Q: What does r²SCAN+D3(BJ) give for Au2AsPSe8 [#1]?
A: The volume of the unit cell (Z = 1) is 347.4 Å³ and the volume per atom is 28.95 Å³.

Task: estimate the r²SCAN result for RbKWO4 [P3m1].
Answer: unit-cell volume (14 atoms) 277.8 Å³ and volume per atom 19.84 Å³